Calculated properties

| Formula | Space group | Theory | Result |
|---|---|---|---|
| Cu6Ga2N | Fm-3m | PET-OMAD-S (machine-learned potential) | cell volume V (36 atoms) 426.0 Å³ |
| CsIn4I5 | R-3m | PBEsol0 | volume of the conventional unit cell (hexagonal axes) 1298 Å³; number of atoms in the cell 30 |
| ordered PbSe0.5S1.5 | No. 28 | PET-MAD-S 1.6 (machine-learned potential) | unit cell volume (12 atoms) 298.1 Å³ |
| Al5C3N | No. 186 | r2SCAN | unit-cell volume 202.7 Å³; number of formula units Z 2 |
| trirutile CoSb2O6 | - | LAK | cell volume (Z = 2) 208.3 Å³ |
| Au2Rb2SeS | No. 38 | r2SCAN+D3(BJ) | unit cell volume 363.0 Å³; number of atoms in the cell 12 |
| ZrRb2Br8 | No. 12 | r2SCAN+rVV10 | volume of the conventional unit cell 865.3 Å³; number of atoms in the cell 22; volume per atom 39.33 Å³ |
| CsRh2Sb2 | I4/mmm | r2SCAN+rVV10 | unit cell volume 273.4 Å³; number of formula units Z 2 |